Simulation summary

1. Ru₃RhPt₂ in P3m1: r2SCAN meta-GGA volume of the unit cell 85.12 Å³, number of formula units Z 1
2. Hg₅SSeTe₃ in R3m: DFT-LDA unit cell volume (hexagonal axes, 30 atoms) 925.7 Å³
3. Pt₂Ge in P6₃/mmc: PET-MAD-S 1.6 (machine-learned potential) (remark: doubtful: it relaxed to a cell whose proportions differ from the given one's by over 8%) unit cell volume 91.67 Å³, number of formula units Z 2
4. alpha-Na₂IrO₃: DFT (PBEsol) cell volume V (Z = 4) 270.1 Å³, volume per atom 11.25 Å³
5. HgGeZn₂Te₄ in C2/m: PET-OMAD-S (machine-learned potential) conventional cell volume (Z = 2) 390.4 Å³
6. Cu3NbTe2S2 in Cmm2: r2SCAN meta-GGA cell volume (16 atoms) 375.8 Å³
7. Pb₂PH in P3m1: vdW-DF-cx unit-cell volume (Z = 1) 94.30 Å³
8. ScTi2Ni3 in P4/mmm: DFT (PBEsol) cell volume V 83.49 Å³, number of atoms in the cell 6
9. Au2ZnCl4 in I-4: PET-OMAD-S (machine-learned potential) volume of the conventional unit cell (14 atoms) 342.7 Å³, volume per atom 24.48 Å³
10. In₃AlN₃As in Pm: PET-MAD-S 1.6 (machine-learned potential) cell volume V 140.4 Å³, number of formula units Z 1
11. HfZrTaNbGe₂ in C2/c: mBEEF unit-cell volume (24 atoms) 431.0 Å³
12. Cd₅Hg₂S₆Se in R3m: r2SCAN meta-GGA volume of the conventional unit cell (hexagonal axes) 1097 Å³, number of atoms in the cell 42, volume per atom 26.13 Å³
13. InGa₂AlSb₄ in P4̄2m: SevenNet-l3i5 (machine-learned potential) unit cell volume (8 atoms) 251.8 Å³, volume per atom 31.48 Å³
14. Pb₂SnS₂Se in P3m1: HSEsol unit-cell volume 155.6 Å³, number of atoms in the cell 6, volume per atom 25.94 Å³
15. Ba₇Sr₈MnO₁₆ in C2/m: r2SCAN0 unit-cell volume (Z = 2) 1181 Å³
16. marcasite-type RuSb₂ in Pnnm: RPBE volume of the conventional unit cell (6 atoms) 133.2 Å³, volume per atom 22.19 Å³
17. CsTlO₂ in R3̄m: WC unit cell volume (hexagonal axes) 217.8 Å³, number of formula units Z 3
18. Zr₂OsCu in P4/mmm: SevenNet-l3i5 (machine-learned potential) conventional cell volume (4 atoms) 71.12 Å³
19. In₅P₂As₃ in Imm2: r2SCAN meta-GGA volume of the conventional unit cell 547.2 Å³, number of formula units Z 2
20. Mg₃MnO₄ in R3̄m: r2SCAN+U volume of the conventional unit cell (hexagonal axes, 24 atoms) 233.3 Å³
21. Al₂TeSe in R3m: DFT-LDA volume of the conventional unit cell (hexagonal axes) 323.1 Å³, number of formula units Z 3
22. Ta₂Mo₃Co₃ in Amm2: PET-OMat-S (machine-learned potential) unit cell volume 232.5 Å³, number of atoms in the cell 16, volume per atom 14.53 Å³
23. BaZrTe₃ in P6₃/mmc: PET-OMat-S (machine-learned potential) cell volume V 351.0 Å³, number of atoms in the cell 10, volume per atom 35.10 Å³
24. InGaY₂N₄ in R3m: r2SCAN meta-GGA conventional cell volume (hexagonal axes) 380.5 Å³, number of formula units Z 3
25. AgRhS2 in P3m1: r2SCAN+rVV10 volume of the conventional unit cell 71.44 Å³, number of formula units Z 1
26. H2YGaO4 in Pm: MACE-MPA-0 (machine-learned potential) conventional cell volume (Z = 1) 80.27 Å³
27. Cs₂TlCrF₆ in Fm3̄m: r2SCAN+U volume of the unit cell 771.6 Å³, number of atoms in the cell 40
28. MgAg₂In in Fm3̄m: DFT (PBE) unit-cell volume 310.2 Å³, number of atoms in the cell 16, volume per atom 19.39 Å³
29. ReCrO4 in Immm: MACE-MPA-0 (machine-learned potential) unit cell volume (24 atoms) 259.5 Å³
30. Tl2BaPtO4 in I-4m2: MACE-MPA-0 (machine-learned potential) volume of the unit cell (Z = 2) 303.2 Å³, volume per atom 18.95 Å³
31. Gd₂Mo₂O₇ in I4₁/a: r2SCAN+U volume of the unit cell (44 atoms) 559.2 Å³
32. Na₂AgLuCl₆ in P2₁/c: r2SCAN meta-GGA cell volume V 483.4 Å³, number of atoms in the cell 20